DFT results

## AgZnAsO<sub>4</sub> in I-4, no. 82, Ag on the Zn site
HSE06 results
acceptor level (0/-1) above E<sub>v</sub>: 0.77 eV
acceptor level (0/-1) below E<sub>c</sub>: 2.03 eV

## SrAl<sub>2</sub>O<sub>4</sub> in P2<sub>1</sub>, no. 4, Li incorporated on the Sr sublattice, Wyckoff site 2a, x = 0.2, y = 0, z = 0.03
r2SCAN with HSE06 band edges results
remark: further charges may be stable
ZPL (e⁻ capture at q = 0): 4.28 eV
relaxation energy for electron capture in charge state 0: 1.30 eV
mean phonon energy ħω for electron capture at q = 0: 66 meV
lower bound on the electron–phonon coupling strength (Huang–Rhys S) for electron capture at defect charge 0: 19.6
classical barrier for electron capture by multiphonon emission at a center of charge 0: 1.71 eV
photoluminescence peak energy for radiative recombination of a conduction-band electron with the defect in charge state 0: 2.98 eV

## Ca(NH<sub>3</sub>BH<sub>3</sub>)<sub>2</sub>(BH<sub>4</sub>)<sub>2</sub> in Aea2, no. 41
r2SCAN+rVV10 results
N quadrupolar coupling magnitude: 1.26 MHz
highest pure quadrupole resonance frequency of nitrogen: 1.00 MHz

## (101) BeCdSn<sub>2</sub>As<sub>4</sub> surface in I-42m, no. 121, terminated by a half-occupied layer of As, with Sn beneath and, on the other side, terminated by a half-occupied layer of As, with Cd beneath
r2SCAN+rVV10 results
mean surface energy γ: 0.97 J/m^2
azimuthally averaged mean surface stress (tensile > 0): 1.3 N/m

## IrZn3 in I4/mmm
r²SCAN results
shear modulus μ: 56.2 GPa
Young's modulus of elasticity: 152 GPa
Poisson's ratio σ: 0.35
ρ: 11.9 g cm⁻³
bulk modulus (K): 168 GPa
Ranganathan–Ostoja-Starzewski anisotropy index: 3.3

## Sc<sub>4</sub>Pd<sub>2</sub>AuIn in R-3m, no. 166
r²SCAN results
R at λ = 450 nm: 32 %
R at λ = 550 nm: 37 %
R at λ = 633 nm: 41 %
R at λ = 650 nm: 41 %

## La3Y2TaN6 in C2/m
r²SCAN results
elastic stiffness C11: 294 GPa
elastic stiffness C12: 86.9 GPa
elastic stiffness C13: 108 GPa
elastic stiffness C22: 292 GPa
elastic stiffness C23: 106 GPa
elastic stiffness C33: 333 GPa

## K2Pd2UTe4 in C2/m
r2SCAN+rVV10 results
mean atomic volume: 29.6 Å³/atom

## tetragonal Zr<sub>2</sub>Fe
r²SCAN results
percentage lattice strain Δa/a at 1% volume dilatation: 0.32
percent expansion of the c axis for 1% volume expansion: 0.35

## HfSn<sub>2</sub>S<sub>6</sub> in P-31m, no. 162
r2SCAN+rVV10 results
theoretical minimum direct energy gap: 1.17 eV

## NaCuZrSe3 in Pnma
r²SCAN results
ρ: 5.10 g cm⁻³
decomposition energy (negative if stable): -25 meV per atom
energy of cohesion: 4.29 eV atom⁻¹

## chalcopyrite AgAlS<sub>2</sub>
r²SCAN results
mean CLTE (100 K): 2.6 ppm/K
mean CLTE (200 K): 5.5 ppm/K
mean CLTE (300 K): 6.7 ppm/K
mean CLTE (400 K): 7.2 ppm/K
mean CLTE (500 K): 7.5 ppm/K
mean CLTE (700 K): 7.8 ppm/K

## Fe2Bi3 in R-3c
r2SCAN+SOC results
orbital magnetic moment of iron with spins along c: 0.197 μ_B
orbital moment per Fe atom (M ∥ a): 0.169 μ_B

## LaAu2Zn4 in P42/mnm
r²SCAN results
La 5d partial density of states at the Fermi level per eV per La atom: 0.78
La 4f partial density of states at the Fermi level per eV per La atom: 0.070
Au 5d partial density of states at the Fermi level per eV per Au atom: 0.043
Zn 3d partial density of states at the Fermi level per eV per Zn atom: 0.005

## MnP-type MoAs
r²SCAN results
largest phonon frequency in the Brillouin zone: 285 cm⁻¹
average phonon frequency ⟨ω⟩: 192 cm⁻¹
T<sub>D</sub> derived from the average phonon frequency: 369 K
largest phonon DOS gap: 0 cm⁻¹
zero-point vibrational energy (ZPVE): 35.8 meV per atom
specific heat at constant volume at 298 K: 0.270 J/(g K)

## Mn3Cr2Si3O12 in Ia-3d
r2SCAN+U results
Cr quadrupolar coupling magnitude: 1.45 MHz
highest pure quadrupole resonance frequency of chromium: 0.727 MHz
principal EFG component V<sub>zz</sub> at the Si site: -1.75 ×10²¹ V/m²
EFG asymmetry parameter η at the Si site: 0.00
principal EFG component V<sub>zz</sub> at the O site: 5.61 ×10²¹ V/m²
EFG asymmetry parameter η at the O site: 0.44

## TlCuHfS3 in Cmcm
r²SCAN results
ρ: 7.01 g cm⁻³
decomposition energy (negative if stable): -66 meV per atom
energy of cohesion: 4.71 eV atom⁻¹

## H2 Mn1 Se2 in C2/m
r2SCAN+SOC results
MAE per unit volume: 0.94 MJ/m³
E<sub>MCA</sub>: 0.55 meV per magnetic atom
μ₀H_a: 6.3 T
κ (magnetic hardness): 2.90
BH_max limit: 28 kJ/m³
spin part of the magnetisation: 0.38 T

## K<sub>2</sub>CoO<sub>2</sub>F in P-3m1, no. 164
PET-OMat-S (machine-learned potential) results
B<sub>0</sub>: 62 GPa

## CaGaAs in Pnma, no. 62
r²SCAN results
principal EFG component V<sub>zz</sub> at the Ca site: 1.75 ×10²¹ V/m²
EFG asymmetry parameter η at the Ca site: 0.20
Ca quadrupolar coupling magnitude: 1.73 MHz
highest pure quadrupole resonance frequency of calcium: 0.369 MHz
principal EFG component V<sub>zz</sub> at the Ga site: 7.45 ×10²¹ V/m²
EFG asymmetry parameter η at the Ga site: 0.79

## KAsF<sub>6</sub> in R-3m, no. 166, Ge incorporated on the As sublattice
r2SCAN with HSE06 band edges results
remark: further charges may be stable
ZPL (e⁻ capture at q = 0): 4.25 eV
relaxation energy for electron capture in charge state 0: 2.73 eV
mean phonon energy ħω for electron capture at q = 0: 54 meV
lower bound on the electron–phonon coupling strength (Huang–Rhys S) for electron capture at defect charge 0: 50.6
classical barrier for electron capture by multiphonon emission at a center of charge 0: 0.21 eV
photoluminescence peak energy for radiative recombination of a conduction-band electron with the defect in charge state 0: 1.52 eV

## Y<sub>2</sub>GeAt<sub>2</sub> in R-3m, no. 166
r2SCAN+rVV10 results
E_above_hull: 0.0 meV per atom
ρ: 6.58 g cm⁻³
heat of formation with spin-orbit effects included: -1.204 eV atom⁻¹
Fermi-level density of states g(E<sub>F</sub>) in the presence of SOC: 0.03 per eV per atom

## Y6ZnTe3Se2 in C2/m
r2SCAN+rVV10 results
theoretical band gap with SOC: 0.00 eV

## RbAg<sub>2</sub>NbBr<sub>8</sub> in P-1, no. 2
r2SCAN+rVV10 results
effective mass of conduction electrons along a direction inclined 21° to the reciprocal lattice vector a*: 0.56 m_0
effective mass of electrons at an angle of 11° to [111]: 0.86 m_0
effective mass of electrons at an angle of 23° to [01−1]: 2.8 m_0